DFT results

Compound, Symmetry, Theory, Result
monoclinic Sr2NiPdS4, "C2/m, No. 12", DFT-r2SCAN, volume of the unit cell (Z = 2) 361.1 Å³
orthorhombic BiSbSe3, "Pmn21, No. 31", r²SCAN+D3(BJ), unit cell volume 563.0 Å³; number of formula units Z 4